Computed values

PET-OMat-S (machine-learned potential) gives Sn3SSeTe (space group P3m1) a unit cell volume of 171.3 Å³, a number of atoms in the cell of 6 and a volume per atom of 28.55 Å³.

rSCAN predicts that KRbSe (space group F-43m) has a unit cell volume (12 atoms) of 488.7 Å³ and a volume per atom of 40.72 Å³.

DFT (r2SCAN) predicts that KGd2CuMo4O16 (space group C2/c) has a unit cell volume (Z = 4) of 1295 Å³.

DFT (r2SCAN) gives In2N (space group P42/nmc) a unit cell volume (6 atoms) of 113.5 Å³.